Calculated properties

1. SrSi₂B₂O₈ (Pnma, No. 62), temperature: 300, mass of: Sr, mass: 137.3: Boltzmann equation in the hybrid HSE06, with Sr's mass set to 137.3 coherence fraction κ_C/κ_L at 300 K (HSE06 phonon BTE, one element's mass changed) 11.55 %, relative contribution of four-phonon processes to the scattering of heat-carrying modes at 300 K, from the HSE06 Boltzmann transport equation with the atomic mass of one element modified 7.5 %, Λ_50% of κ_L accumulation (300 K, BTE, HSE06, one element's mass changed) 40.6 nm, HSE06 phonon BTE thermal conductivity in the a direction at 300 K with a modified mass for one atomic species 4.99 W/(m·K), b-axis lattice thermal conductivity κ_lat at 300 K with mass substitution on one element (HSE06, phonon BTE) 5.29 W/(m·K), HSE06 phonon thermal conductivity in the c direction at 300 K from the Boltzmann transport equation with the mass of one atomic species changed 4.24 W/(m·K)